Calculated properties

formula	theory	interface binding energy [meV Å⁻²]	interface spacing [Å]	interfacial dipole [eV]
BN/PtTeS vdW heterojunction	r2SCAN+rVV10	15.8	3.39	-0.233
SrFI/InSe vdW heterojunction	r2SCAN+rVV10	9.64	3.68	-0.0682